{"compound": "monoclinic ZnCu2GeSe3Te", "space_group": "Cm", "method": "GAM", "unit cell volume [Å³]": 407.6, "number of atoms in the cell": 16}
{"compound": "Ag2Zn2InGa", "space_group": "Pm", "method": "hybrid DFT (HSE06)", "cell volume V [Å³]": 109.1, "number of formula units Z": 1}